DFT results

compound	symmetry	theory	remark	result
AlAg$_2$	Cmc2$_1$	r2SCAN+rVV10	-	volume of the conventional unit cell (12 atoms) 200.7 Å³
TiBaSe$_3$	P6$_3$mc	r2SCAN	-	cell volume (10 atoms) 264.9 Å³
RaFeF6	C2/m	r2SCAN+U	-	cell volume V 237.1 Å³; number of formula units Z 2; volume per atom 14.82 Å³
Co$_3$AsTe$_4$	I-42m	r2SCAN	doubtful: the run may have ended in a false, metastable or unconverged electronic or spin state	unit cell volume 441.9 Å³; number of formula units Z 2